We ran DFT-r2SCAN on Ti4AlC2Se in P-6m2 and found that its reflectance (450 nm) is 43 %, its reflectance (550 nm) is 45 %, its reflectance (633 nm) is 47 % and its reflectance (650 nm) is 47 %.
When the palladium copper gallium phosphide Pd4CuGaP in P4/mmm is calculated with DFT-r2SCAN, the nearest neighbours (Pd–P) is 2.44 Å, the nearest neighbours (Pd–Cu) is 2.68 Å and the nearest neighbours (Pd–Ga) is 2.68 Å.
We ran DFT-r2SCAN on intermetallic Y2AuZn in P4/mmm and found that its field gradient Vzz (Y) is 0.74 ×10²¹ V/m², its field gradient's asymmetry (Y) is 0.00, its field gradient Vzz (Zn) is 2.41 ×10²¹ V/m², its field gradient's asymmetry (Zn) is 0.00, its quadrupole coupling size (Zn) is 7.12 MHz and its highest NQR line (Zn) is 2.14 MHz.
When KWF6 in P-1 is calculated with r²SCAN+U, the net magnetic moment is 0.12 μB per atom.
We ran DFT-PBEsol on the calcium bismuth tin oxide CaBi2SnO6 in R3 (ε_[11-20] = -0.5%, uniaxial) and found that its lowest optical phonon at the zone centre (negative if imaginary) is 74.92 cm⁻¹, its mean electronic relative permittivity is 5.655 and its long-wavelength refractive index (mean over directions) is 2.378.
When the thallium cadmium chloride TlCdCl3 in Pnma is calculated with r²SCAN+rVV10 (remark: without LO-TO splitting), the highest zone-center phonon frequency is 245 cm⁻¹.
When the niobium vanadium cobalt germanide NbVCo2Ge2 in Pm is calculated with DFT-r2SCAN, the nearest neighbours (Co–Ge) is 2.33 Å, the nearest neighbours (V–Co) is 2.35 Å and the nearest neighbours (Nb–Co) is 2.43 Å.
When the zinc titanium nitride ZnTiN2 in I-42d (+4.5% isotropic strain within the (001) plane) is calculated with DFT-r2SCAN, the strain normal to the (001) plane is -6.050 %.